Simulation summary

## KNbO3 (space group No. 38)
MACE-MPA-0 (machine-learned potential) results
unit cell volume (10 atoms): 137.4 Å³
volume per atom: 13.74 Å³

## Cd4TaNbN6 (space group C2)
HSE06 results
unit cell volume (24 atoms): 353.7 Å³